Calculated properties

[r²SCANh] MnO (space group I-4m2, no. 119): cell volume V (Z = 2) = 51.60 Å³
[GFN1-xTB (tight binding)] HfSi5C6 (space group P3m1): unit-cell volume = 145.2 Å³, number of atoms in the cell = 12
[SevenNet-l3i5+D3(BJ) (machine-learned potential)] Al3GaP2Sb2 (space group Cm, no. 8): unit-cell volume (16 atoms) = 389.5 Å³, volume per atom = 24.34 Å³
[r²SCAN] W4MoNbCN5 (space group Pm, no. 6): volume of the conventional unit cell = 123.7 Å³, number of formula units Z = 1, volume per atom = 10.31 Å³
[r²SCAN+rVV10] Cu3Y2As4 (space group I4/mmm, no. 139): volume of the conventional unit cell (Z = 8) = 1274 Å³
[r²SCAN] RhRuSrP2 (space group I-4m2, no. 119): conventional cell volume = 185.7 Å³, number of atoms in the cell = 10
[PBEsol] In7MgCaSr (space group P-4m2, no. 115): cell volume = 541.8 Å³, number of formula units Z = 2
[PBEsol] HgPbCdMgSe4 (space group I-4, no. 82): volume of the unit cell = 483.2 Å³, number of formula units Z = 2, volume per atom = 30.20 Å³
[optB88-vdW] ZnHg2Sb2 (space group P3m1, no. 156): volume of the unit cell (5 atoms) = 130.2 Å³
[r²SCAN] Tl3RbBr3Cl (space group Pm-3m, no. 221): cell volume = 298.1 Å³, number of atoms in the cell = 8
[RPBE] cotunnite-type PbBr2 (space group Pnma): cell volume V (12 atoms) = 577.0 Å³
[PBEsol] L12 TaCo3 (space group Pm-3m): volume of the conventional unit cell (Z = 1) = 46.17 Å³
[MACE-MPA-0 (machine-learned potential)] Al7Cu4Co (space group Cmm2, no. 35): cell volume V = 340.8 Å³, number of atoms in the cell = 24
[r²SCAN] GaAgSc (space group Amm2, no. 38): unit cell volume (6 atoms) = 110.4 Å³
[BEEF-vdW] Mg3Zn2S2Te3 (space group Imm2): unit cell volume = 564.0 Å³, number of atoms in the cell = 20
[HISS] NiSeO4 (space group Cmcm, no. 63) (remark: not the ground state): unit cell volume (24 atoms) = 280.3 Å³
[SevenNet-0 (machine-learned potential)] Ni2ZrSb (space group P63/mmc, no. 194): unit cell volume = 129.2 Å³, number of atoms in the cell = 8, volume per atom = 16.15 Å³
[PBEsol] AlSc4B4N3 (space group R-3m, no. 166): conventional cell volume (hexagonal axes) = 756.0 Å³, number of atoms in the cell = 72, volume per atom = 10.50 Å³
[r²SCAN] CoKC4O4 (space group I-4, no. 82): conventional cell volume (20 atoms) = 332.1 Å³
[r²SCAN] Cu2Pd3Zn (space group P-3m1, no. 164): conventional cell volume (6 atoms) = 80.79 Å³, volume per atom = 13.46 Å³
[r²SCAN] Mo3C2H (space group P63/mmc): volume of the conventional unit cell = 118.0 Å³, number of atoms in the cell = 12
[PET-OMAD-S (machine-learned potential)] Pd2Se3 (space group R-3, no. 148): unit cell volume (hexagonal axes, Z = 6) = 592.6 Å³
[HSE06] Rb2ZrClI2Br3 (space group Fmm2): unit cell volume = 1400 Å³, number of atoms in the cell = 36, volume per atom = 38.90 Å³
[PBE] Ir5TaBaB2 (space group P4/mmm, no. 123): cell volume V (9 atoms) = 150.5 Å³